DFT results

formula; space group; theory; result; measured
KCuSe; P6_3/mmc; r2SCAN+rVV10; "ρ 4.27 g/cm³; cohesive energy per atom 3.39 eV/atom"; -
Ca4PtSb2; P4/mmm; GGA-PBE; "ρ 4.81 g/cm³; signed distance to the hull of all other phases (positive above) 82 meV/atom; cohesive energy per atom 3.55 eV/atom; density of states at the Fermi level 0.16 per eV per atom"; -
CsInBr3; P-3m1; r2SCAN+rVV10; "ρ 4.08 g/cm³; signed distance to the hull of all other phases (positive above) 52 meV/atom; cohesive energy per atom 2.96 eV/atom"; -
CaCu2MgN2; P-4m2; r²SCAN; "ρ 4.48 g/cm³; signed distance to the hull of all other phases (positive above) 57 meV/atom; cohesive energy per atom 4.06 eV/atom"; -
BeCrF5; C2; r2SCAN+U; "ρ 2.92 g/cm³; signed distance to the hull of all other phases (positive above) 14 meV/atom"; -
K2MoO4 (potassium molybdate); C2/m; r²SCAN; "ρ 3.12 g/cm³; signed distance to the hull of all other phases (positive above) -135 meV/atom; cohesive energy per atom 4.95 eV/atom"; density 3.105 g/cm³ (monoclinic, X-ray powder diffraction)
ReMnSi; P-62m; r²SCAN; "ρ 10.95 g/cm³; signed distance to the hull of all other phases (positive above) 21 meV/atom; cohesive energy per atom 5.43 eV/atom; density of states at the Fermi level 0.46 per eV per atom"; -
Lu2TiO5; C2/m; r²SCAN; ρ 8.04 g/cm³; -
Cs2CrCl4 (cesium tetrachlorochromate(II)); C2/c; r2SCAN+U; "ρ 3.32 g/cm³; signed distance to the hull of all other phases (positive above) 55 meV/atom"; -
K2HgCoO4; C2; r2SCAN+U; ρ 4.99 g/cm³; -
NH4H2PS2; Cmme; r2SCAN+D4; "ρ 1.56 g/cm³; signed distance to the hull of all other phases (positive above) -53 meV/atom"; -
NaNbBr3Cl5; P1; optB86b-vdW; "ρ 3.15 g/cm³; signed distance to the hull of all other phases (positive above) 30 meV/atom"; -
CsWIF6; R3m; r²SCAN; "ρ 3.90 g/cm³; signed distance to the hull of all other phases (positive above) 65 meV/atom; cohesive energy per atom 4.29 eV/atom"; -
CuAlSn2P4; I-4; r2SCAN+rVV10; "ρ 4.30 g/cm³; signed distance to the hull of all other phases (positive above) -1 meV/atom; cohesive energy per atom 3.90 eV/atom"; -
K4Fe2O3; Ama2; r²SCAN; "ρ 2.73 g/cm³; signed distance to the hull of all other phases (positive above) 108 meV/atom; cohesive energy per atom 3.52 eV/atom"; -
YFe2Br; P-3m1; r2SCAN+rVV10; "ρ 5.43 g/cm³; signed distance to the hull of all other phases (positive above) 83 meV/atom; cohesive energy per atom 4.58 eV/atom; density of states at the Fermi level 0.32 per eV per atom"; -
Ag4VO4Cl; I-4; r2SCAN+rVV10; "ρ 6.04 g/cm³; signed distance to the hull of all other phases (positive above) 36 meV/atom; cohesive energy per atom 4.15 eV/atom"; -
BaBiO2I; Cmcm; r2SCAN+rVV10; "ρ 6.76 g/cm³; signed distance to the hull of all other phases (positive above) -82 meV/atom; cohesive energy per atom 4.45 eV/atom"; -
NaNbS2; P63/mmc; GGA-PBE; "ρ 4.13 g/cm³; signed distance to the hull of all other phases (positive above) -52 meV/atom; cohesive energy per atom 4.79 eV/atom"; -
RbLiTiO3; Cmcm; GGA-PBEsol; ρ 4.00 g/cm³; -
MgNb2Co3Sb3; Cc; GGA-PBE; "ρ 7.79 g/cm³; signed distance to the hull of all other phases (positive above) -56 meV/atom; cohesive energy per atom 4.70 eV/atom"; -
Pb2Fe5O9; Cm; r2SCAN+U; ρ 6.07 g/cm³; -
KAuZn; P4/nmm; r²SCAN; "ρ 6.28 g/cm³; cohesive energy per atom 2.18 eV/atom; density of states at the Fermi level 0.37 per eV per atom"; -
MgMn4Te5; P4/nmm; r²SCAN; "ρ 4.92 g/cm³; signed distance to the hull of all other phases (positive above) 35 meV/atom; cohesive energy per atom 3.26 eV/atom"; -
ordered Rb0.5Li0.5N3; I4/mcm; r²SCAN; "ρ 2.18 g/cm³; signed distance to the hull of all other phases (positive above) 38 meV/atom; cohesive energy per atom 4.04 eV/atom"; -
double perovskite Ca3ReO6; -; r²SCAN; "ρ 5.23 g/cm³; signed distance to the hull of all other phases (positive above) 6 meV/atom; cohesive energy per atom 5.84 eV/atom"; -
Ir2RhAg; P3m1; GGA-PBEsol; "ρ 17.04 g/cm³; mean nearest-neighbor separation 2.676 Å; unit-cell edge length a 2.720 Å; unit cell dimension c 9.049 Å; average distance from the Ir site to its 12 nearest neighbors 2.717 Å"; -
Na2C2 (sodium carbide); Immm; r²SCAN; "ρ 1.61 g/cm³; signed distance to the hull of all other phases (positive above) 125 meV/atom"; Na2C2 (I41/acd): density 1.575 g/cm³ (288 K)
Sc2WB6; P6_3/mmc; GGA-PBE; "ρ 6.72 g/cm³; signed distance to the hull of all other phases (positive above) 9 meV/atom; cohesive energy per atom 6.82 eV/atom; density of states at the Fermi level 0.12 per eV per atom"; -
NbCl5; I4/m; r2SCAN+rVV10; "ρ 2.90 g/cm³; signed distance to the hull of all other phases (positive above) 105 meV/atom; cohesive energy per atom 3.70 eV/atom"; NbCl5 (C2/m): density 2.75 g/cm³ (given as specific gravity)
BaAg2GeSe4; I222; r2SCAN+rVV10; "ρ 5.84 g/cm³; signed distance to the hull of all other phases (positive above) -22 meV/atom; cohesive energy per atom 3.77 eV/atom"; density 5.821 g/cm³ (orthorhombic, X-ray density)
Rb3AuHfF6; P4/mbm; r²SCAN; "ρ 5.08 g/cm³; signed distance to the hull of all other phases (positive above) 85 meV/atom; cohesive energy per atom 4.59 eV/atom"; -